compound & symmetry & case & theory & remark & result \\
\hline
BCuSSe & Cc & V_Cu center & DD-RSH-CAM & - & transition level above valence band (0/-1) 0.07 eV; transition level below conduction band (0/-1) 2.61 eV \\
Ge₄Hf₂Mo₃ & P2₁/c & (0 1 0)-oriented surface, 10.2 Å thick & r2SCAN+D3(BJ) & - & surface energy 2.23 J/m2 \\
AsBaBiPt & Cmcm & - & r2SCAN+rVV10 & - & field gradient Vzz (Ba) 4.30 ×10²¹ V/m²; field gradient's asymmetry (Ba) 0.96; quadrupole coupling size (Ba) 24.6 MHz; highest NQR line (Ba) 14.0 MHz; field gradient Vzz (Bi) -39.7 ×10²¹ V/m²; field gradient's asymmetry (Bi) 0.17 \\
Ag₂Al₇LaY₂ & R-3m & - & r2SCAN & - & interband ε2 (3 eV) 16; interband ε2 (5 eV) 7.0 \\
FeNiAs & P4/nmm & - & r2SCAN & - & colour CIELAB (L*) 78; colour CIELAB (a*) 2; colour CIELAB (b*) 2; colour CIELAB (C*) 2 \\
O₈Sr₄TaV & Cmmm & - & r2SCAN+U & - & electron effective mass 3.00 m_e \\
HfSe₂ (hafnium(IV) selenide) & R-3m & 2D sheet, 1L & HSE12 & - & surface ionization energy 6.29 eV \\
AlLiSe₄Sn & I-4 & - & TASK & - & calculated excess of the least direct gap over the band gap in TASK 0.34 eV \\
CsAmI6 & R-3m & - & r2SCAN+rVV10 & - & volume 45.5 Å³/atom \\
Ni9Al2Sn & P4/mmm & - & r2SCAN & - & electrons per atom (filled shells, Sn 5p) 2.9; band centre from the Fermi level (filled shells, Sn 5p) -4.67 eV \\
Li₂PbO₃ (lithium metaplumbate) & C2/c & - & r2SCAN & - & formation energy -1.57 eV/atom \\
Ca₅F₂₂Zr₃ & P2₁2₁2 & - & r2SCAN & - & strongest infrared line 450 cm-1; strongest infrared line's intensity 605 km/mol; total infrared intensity 10429 km/mol; highest polar longitudinal frequency 604 cm-1 \\
ordered Zr₀.₂₅Hf₀.₇₅Se₂ & R-3m & - & r2SCAN+rVV10 & - & hole mass (harmonic mean over directions) 0.277 m_e \\
ordered In₀.₂₅Al₀.₇₅P & P-43m & Fe_Al center & the study of a defect (r2SCAN, along one configuration coordinate) & - & width of the defect's emission band at half its height, at 300 K 0.17 eV \\
Ba₄KO₁₂Sb₃ & Im-3m & - & r2SCAN & - & electrons per atom (filled shells, K 3p) 5.9; band centre from the valence band top (filled shells, K 3p) -10.29 eV; electrons per atom (filled shells, Ba 5p) 5.9; band centre from the valence band top (filled shells, Ba 5p) -10.57 eV; electrons per atom (filled shells, Sb 5s) 0.7; band centre from the valence band top (filled shells, Sb 5s) -7.34 eV \\
GaITe₂Zn & Cm & - & r2SCAN+rVV10 & - & bulk modulus 26 GPa \\
Br₆GeMg₂ & P-31m & - & r2SCAN+rVV10 & - & shear modulus 11.4 GPa; Young's modulus 28.8 GPa; Poisson ratio 0.27; density 4.03 g/cm³; hydrostatic bulk modulus 18.3 GPa; universal anisotropy index 2.7 \\
SrSnTeO6 & P312 & - & r2SCAN & - & energy above hull 0.0 meV/atom; cohesive energy 4.67 eV/atom; density 5.43 g/cm³; formation energy with spin-orbit coupling -1.949 eV/atom \\
Ba2Sr13 & P-1 & - & r2SCAN & - & nearest neighbours (Sr–Sr) 4.15 Å; nearest neighbours (Ba–Sr) 4.17 Å \\
Ag4Zn2In & P1 & - & r2SCAN & - & resistivity times mean free path along worst axis 12.8 ×10⁻¹⁶ Ω m² \\
Cs2Mg2Te3 & C2/m & - & r2SCAN+rVV10 & - & electron density of states mass 0.27 m_e; effective density of conduction states at 300 K 3.5e+18 per cm³; distance to the next conduction band 0.56 eV; hole mass 1.4 m_e; hole density of states mass 2.3 m_e; effective density of valence states at 300 K 8.9e+19 per cm³ \\
CuNi₂Pd₃ & P4mm & - & r2SCAN & - & density 10.66 g/cm³; energy above competing phases 23 meV/atom; cohesive energy 4.28 eV/atom; states at Fermi level 0.61 per eV per atom \\
Al₂Pd₃Zr₃ & P6₃/mcm & - & r2SCAN & - & resistivity times mean free path along worst axis 24.7 ×10⁻¹⁶ Ω m² \\
P63/mmc Hf2S(0001) on P-421m AgYTe2(001) & - & - & r2SCAN+rVV10 & - & shortest distance across 2.85 Å; interface dipole 0.423 eV \\
Se₈Sn₃Te & R-3m & Sn_Te center, in the growth environment that most promotes this defect & r2SCAN+rVV10 with HSE06 band edges & further charges may be stable; Its formation energy is below zero at every Fermi level, so either the crystal takes up this defect in bulk, or a competing phase that would limit it isn't listed & formation energy with Fermi level in mid gap -0.12 eV \\
Hf9Mo4P & P63/mmc & - & r2SCAN & metallic, and in good metals electrons carry most of the heat & bulk over shear modulus 2.38; longitudinal sound speed 4.35 km/s; transverse sound speed 2.26 km/s; mean sound speed 2.53 km/s; Debye temperature 278 K; minimum lattice thermal conductivity 0.67 W/(m K) \\
HKS₃ & P2₁ & - & r2SCAN & - & energy above hull 28 meV/atom; cohesive energy 2.93 eV/atom; density 1.96 g/cm³ \\
Hf2Be2C3 & R-3m & - & r2SCAN & - & phonon-limited resistivity at 300 K along the best direction in r2SCAN 13.95 μΩ cm; ratio of the highest to the lowest resistivity by direction in r2SCAN 1.31; phonon-limited resistivity at 77 K by Ziman's formula in r2SCAN 1.01 μΩ cm; rise of the phonon-limited resistivity with temperature at 300 K 0.528 % per K; Drude lifetime of the electrons at 300 K in r2SCAN 27.6 fs; plasma energy in r2SCAN 3.42 eV \\
AgCoF₄ & P2₁/c & - & r2SCAN+U & - & electron density of states mass 14 m_e; effective density of conduction states at 300 K 1.3e+21 per cm³; distance to the next conduction band of its spin 0.38 eV; hole mass 2.5 m_e; hole density of states mass 4.2 m_e; effective density of valence states at 300 K 2.2e+20 per cm³ \\
In3Sn4Bi & Pmn21 & - & r2SCAN & - & states at the Fermi level 0.46 per eV per atom \\
RbAlBP2O8(OH) & P21/c & - & r2SCAN & - & field gradient Vzz (B) -0.24 ×10²¹ V/m²; field gradient's asymmetry (B) 0.11; quadrupole coupling size (B) 0.238 MHz; highest NQR line (B) 0.119 MHz \\
crystalline Nb3Mo on amorphous HfO2 & - & - & r2SCAN with HSE06 band edges & a learned potential made the glass; doubtful & hole barrier 4.016 eV \\